C9H20Cl2N2O5Pt in P-1 / r2SCAN+rVV10 / unit cell volume 712.1 Å³ / number of formula units Z 2